GGA-PBEsol gives CaCuP in P63/mmc an electronic DOS in a window of about ±0.2 eV centered on the Fermi energy of 0.152 states/eV per atom, a G_VRH of 55.20 GPa, a polycrystalline Young's modulus (Hill) of 134.9 GPa, a C11 of 198.3 GPa, a C12 of 50.81 GPa and a C13 of 42.57 GPa. DFT-LDA gives WSTe in Aem2 (on the lattice of HfSTe) an electronic DOS in a window of about ±0.2 eV centered on the Fermi energy of 0.582 states/eV per atom. r²SCAN gives a (0001) film of Pt3Ag2 (about 12 Å thick, with Ni for the outermost Pt) an electronic DOS in a window of about ±0.2 eV centered on the Fermi energy of 0.484 states/eV per atom, a spin polarization near the Fermi level of -33.14 % and a largest on-site spin moment of 0.913 Bohr magnetons. AM05 predicts that Sc5PdGa4 in P4/mmm has an electronic DOS in a window of about ±0.2 eV centered on the Fermi energy of 0.439 states/eV per atom. r2SCAN+D3(BJ) predicts that a (010)-oriented surface of Sc4CP2 in Pbam (5.2 Å film) has an electronic DOS in a window of about ±0.2 eV centered on the Fermi energy of 1.060 states/eV per atom. r²SCAN predicts that YNiAl4Ge2 in R-3m has an electronic DOS in a window of about ±0.2 eV centered on the Fermi energy of 0.167 states/eV per atom. r2SCAN+SOC predicts that SrCu4Sb2 in R-3m has an electronic DOS in a window of about ±0.2 eV centered on the Fermi energy of 0.265 states/eV per atom. DFT-LDA gives HfTaSi in Ima2 an electronic DOS in a window of about ±0.2 eV centered on the Fermi energy of 0.545 states/eV per atom. DFT-LDA gives CGeSi4 in Cm an electronic DOS in a window of about ±0.2 eV centered on the Fermi energy of 0.068 states/eV per atom. HSE gives RuRhPtAl3 in Amm2 (+1.5% biaxial strain in the (001) plane) an electronic DOS in a window of about ±0.2 eV centered on the Fermi energy of 0.158 states/eV per atom, a strain energy per atom of 7.250 meV atom⁻¹ and a half-trace of the in-plane stress tensor (compression negative) of 5.623 GPa. r²SCAN predicts that WPdPt in Cmcm (+3.6% biaxial strain in the (100) plane, other dimensions held) has an electronic DOS in a window of about ±0.2 eV centered on the Fermi energy of 0.625 states/eV per atom, a strain energy per atom of 74.34 meV atom⁻¹ and a half-trace of the in-plane stress tensor (compression negative) of 19.99 GPa. GGA-PBEsol predicts that the (11-20) surface of Pt3Cu4Al in R3m (5.4 Å film) has an electronic DOS in a window of about ±0.2 eV centered on the Fermi energy of 0.746 states/eV per atom. rMS-RPBEl gives Sc2N in P-3m1 an electronic DOS in a window of about ±0.2 eV centered on the Fermi energy of 0.896 states/eV per atom and an average electron speed at the Fermi level of 2.454 10⁵ m/s. HSE gives LaCu2Ga2 in P4/nmm (on the lattice of LaRh2Ga2) an electronic DOS in a window of about ±0.2 eV centered on the Fermi energy of 0.511 states/eV per atom. PBEsol+SOC gives MgIn3 in Pm-3m an electronic DOS in a window of about ±0.2 eV centered on the Fermi energy of 0.383 states/eV per atom. BLYP gives InGa2Bi3 in I-4m2 an electronic DOS in a window of about ±0.2 eV centered on the Fermi energy of 0.178 states/eV per atom.